Calculated properties

L10 CuNi [P4/mmm]
functional: GGA-PBEsol
electron-phonon resistivity at 300 K: 4.0 μΩ·cm

hcp yttrium, +1% biaxial strain in the (0001) plane
functional: GGA-PBEsol
electron-phonon resistivity at 300 K: 46.7 μΩ·cm
lab value: unstrained Y (hcp, P63/mmc): resistivity 59 μΩ cm (298 K)

YRhGa2 [Cmcm]
functional: GGA-PBEsol
electron-phonon resistivity at 300 K: 48.6 μΩ·cm

rock-salt lutetium monoselenide
functional: GGA-PBEsol
electron-phonon resistivity at 300 K: 34.0 μΩ·cm